tetragonal In2 Zn1 (space group I4/mcm) by r2SCAN meta-GGA → unit cell volume (12 atoms) 264.9 Å³, volume per atom 22.08 Å³
TiCuAl6 (space group Fm-3m) by DFT-LDA → unit cell volume (32 atoms) 469.0 Å³